Within HSE06, Mg2ScSbO6 (R3) is found to have a cell volume (hexagonal axes, 30 atoms) of 327.9 Å³ and a volume per atom of 10.93 Å³.
Ca$_4$Al$_2$Mn$_2$O$_{11}$ (P4/mmm, no. 123) was studied in PBE (remark: not the ground state), where its volume of the conventional unit cell (19 atoms) equals 210.1 Å³ and its volume per atom equals 11.06 Å³.
CdBeSSe (P3m1, no. 156) was studied in PBEsol, where its unit cell volume equals 247.5 Å³ and its number of atoms in the cell equals 12.
Cu3Fe2(SeO3)6 (P21/c) was studied in r²SCAN+U, where its unit cell volume equals 781.8 Å³, its number of atoms in the cell equals 58 and its volume per atom equals 13.48 Å³.